hybrid DFT (HSE06) run on VCdMgO4 [Cm, No. 8] finished: highest zone-centre vibration of the computed cell = 753.8 cm⁻¹, largest spin moment on one atom = 0.844 μB
PET-OMat-S (machine-learned potential) run on HfMgP2 [R-3m, No. 166] finished: highest zone-centre vibration of the computed cell = 330.4 cm⁻¹
MACE-MPA-0 (machine-learned potential) run on LuTi2Co3 [P4/mmm] finished: highest zone-centre vibration of the computed cell = 281.6 cm⁻¹
DFT (PBEsol) run on RbBr2 [C2/m, No. 12] finished: highest zone-centre vibration of the computed cell = 212.9 cm⁻¹
DFT-LDA run on YHSeS [Pm, No. 6] finished: highest zone-centre vibration of the computed cell = 2514 cm⁻¹
DFT (PBEsol) run on ScLiK2I6 [I4/m, No. 87] finished: highest zone-centre vibration of the computed cell = 238.1 cm⁻¹
hybrid DFT (HSE06) run on KCsSb2STe2Se [P1, No. 1] finished: highest zone-centre vibration of the computed cell = 354.2 cm⁻¹, energy of mixing from K2Sb2STe2Se and Cs2Sb2STe2Se in the P1 structure = -4.553 meV/atom
r2SCAN+D3(BJ)-ATM run on GaLaOSe2 [Pbcm, No. 57] finished: highest zone-centre vibration of the computed cell = 674.0 cm⁻¹
PET-OMAD-S (machine-learned potential) run on Bi2O2Te [I4/mmm, No. 139] finished: highest zone-centre vibration of the computed cell = 473.7 cm⁻¹